First-principles data

- HfCu6Ga6 (space group Immm): r2SCAN meta-GGA energy above the convex hull 0.0 meV per atom, cohesive energy Ec 3.83 eV/atom, DOS at the Fermi level 0.21 per eV per atom, bare Sommerfeld coefficient 6.5 mJ/(mol K²), density 9.04 g/cc, ΔEf with SOC -0.233 eV/atom
- Mn2AsTe (space group P-6m2): r2SCAN meta-GGA energy above the convex hull 124 meV per atom, cohesive energy Ec 3.30 eV/atom, DOS at the Fermi level 0.41 per eV per atom, bare Sommerfeld coefficient 3.84 mJ/(mol K²), density 6.22 g/cc, ΔEf with SOC -0.400 eV/atom
- BaYbIr2N2 (space group P-4m2): r2SCAN meta-GGA energy above the convex hull 54 meV per atom, cohesive energy Ec 5.47 eV/atom, DOS at the Fermi level 0.84 per eV per atom, bare Sommerfeld coefficient 11.94 mJ/(mol K²), density 10.96 g/cc, ΔEf with SOC -0.823 eV/atom
- La7Bi3N2 (space group I4/mmm): r2SCAN+rVV10 energy above the convex hull 39 meV per atom, cohesive energy Ec 5.11 eV/atom, DOS at the Fermi level 0.82 per eV per atom, bare Sommerfeld coefficient 23.3 mJ/(mol K²), density 7.88 g/cc, ΔEf with SOC -1.191 eV/atom
- ZrPt5Au2 (space group Fmmm): r2SCAN meta-GGA energy above the convex hull 85 meV per atom, cohesive energy Ec 5.61 eV/atom, DOS at the Fermi level 0.41 per eV per atom, bare Sommerfeld coefficient 7.76 mJ/(mol K²), density 18.53 g/cc, ΔEf with SOC -0.479 eV/atom
- BaAu7Ge2 (space group Cmmm): r2SCAN meta-GGA energy above the convex hull 70 meV per atom, cohesive energy Ec 3.61 eV/atom, DOS at the Fermi level 0.27 per eV per atom, bare Sommerfeld coefficient 6.4 mJ/(mol K²), density 11.96 g/cc, ΔEf with SOC -0.236 eV/atom
- La2Rh5InSi2 (space group P4/mbm): r2SCAN meta-GGA energy above the convex hull 79 meV per atom, cohesive energy Ec 5.57 eV/atom, DOS at the Fermi level 0.26 per eV per atom, bare Sommerfeld coefficient 6.1 mJ/(mol K²), density 8.95 g/cc
- ordered Sc7Hf0.5Ti0.5 (space group Amm2): r2SCAN meta-GGA energy above the convex hull 31 meV per atom, cohesive energy Ec 4.19 eV/atom, DOS at the Fermi level 0.88 per eV per atom, bare Sommerfeld coefficient 16.56 mJ/(mol K²), density 3.67 g/cc, ΔEf with SOC 0.029 eV/atom
- Zr3Au2Zn4 (space group C2/m): r2SCAN meta-GGA energy above the convex hull 29 meV per atom, cohesive energy Ec 3.76 eV/atom, DOS at the Fermi level 0.57 per eV per atom, bare Sommerfeld coefficient 12.15 mJ/(mol K²), density 9.86 g/cc, ΔEf with SOC -0.475 eV/atom
- Ti2NbGa2 (space group P4/mbm): r2SCAN meta-GGA energy above the convex hull 60 meV per atom, cohesive energy Ec 4.73 eV/atom, DOS at the Fermi level 0.92 per eV per atom, bare Sommerfeld coefficient 10.85 mJ/(mol K²), density 6.67 g/cc
- HfTi4Bi4 (space group I4/m): r2SCAN meta-GGA energy above the convex hull 4 meV per atom, cohesive energy Ec 4.06 eV/atom, DOS at the Fermi level 0.53 per eV per atom, bare Sommerfeld coefficient 11.16 mJ/(mol K²), density 9.14 g/cc, ΔEf with SOC -0.220 eV/atom
- MgFeNi2C (space group P4/mmm): r2SCAN meta-GGA energy above the convex hull 85 meV per atom, cohesive energy Ec 4.69 eV/atom, DOS at the Fermi level 0.35 per eV per atom, bare Sommerfeld coefficient 4.20 mJ/(mol K²), density 6.28 g/cc